First-principles data

RbK2Tl3Br6 (C2/m); r2SCAN+rVV10 shifted to the HSE06 gap; direct-transition absorption onset at α = 1 × 10⁴ cm⁻¹ 4.28 eV; calculated absorption edge offset above Eg 0.17 eV; direct-transition absorption onset at α = 10 × 10⁴ cm⁻¹ 4.89 eV; direct optical absorption coefficient α at λ = 589 nm 0.00 per μm; ideal solar conversion efficiency of a 0.5 micron thick PV cell without phonon-assisted absorption 0.0 %